Simulation summary

1. zinc-blende BeS (space group F-43m), +2.4% uniaxial strain along [111], other dimensions held: LDA electron effective mass m* 0.36 m0
2. GaPSeS3 (space group P21/c): r2SCAN+rVV10 electron effective mass m* 1.30 m0
3. monoclinic Sn2SiSe4 (space group Pc): r2SCAN electron effective mass m* 0.93 m0
4. tetragonal YScIn2N4 (space group I-4m2): TPSS electron effective mass m* 0.18 m0
5. NiSnI6 (space group R3): LDA (remark: doubtful: the gap is so narrow that the bands may be inverted) electron effective mass m* 0.87 m0
6. tetragonal YScGa2N4 (space group P4mm): PBEsol (remark: doubtful) electron effective mass m* 0.26 m0
7. NaNGeO (space group R3m): vdW-DF2 electron effective mass m* 0.32 m0
8. orthorhombic Ta2O5 (ditantalum pentoxide) (space group Pmm2), -1.5% [010] uniaxial strain: PBEsol electron effective mass m* 0.58 m0